First-principles data

2H-SnS<sub>2</sub>, biaxial ε<sub>∥</sub> = +0.5%, (0001) plane / PBE+D3(BJ) / Voigt–Reuss–Hill shear modulus 22.93 GPa / Young's modulus (Voigt–Reuss–Hill average) 56.45 GPa / elastic constant C<sub>11</sub> 122.1 GPa / elastic constant C<sub>12</sub> 31.48 GPa / elastic constant C<sub>13</sub> 13.97 GPa
hexagonal HfOsB [P-62m] / r2SCAN meta-GGA / calculated band-gap energy 0.00 eV